First-principles data

Task: estimate the r²SCAN+U result for PuKGeO5 (C2/c, monoclinic).
Answer: volume of the unit cell 497.0 Å³, number of formula units Z 4 and volume per atom 15.53 Å³

Q: What does r²SCAN give for Sn4Au3InCu4 (I-42m, tetragonal)?
A: The volume of the unit cell is 468.9 Å³ and the number of atoms in the cell is 24.